When trigonal Ag7Pd2 (P-31m) is calculated with PET-OMat-S (machine-learned potential), the volume of the conventional unit cell is 154.2 Å³, the number of atoms in the cell is 9 and the volume per atom is 17.13 Å³.
We ran r²SCAN on tetragonal VU2N4 (I4/mmm) and found that its volume of the conventional unit cell is 172.8 Å³ and its number of atoms in the cell is 14.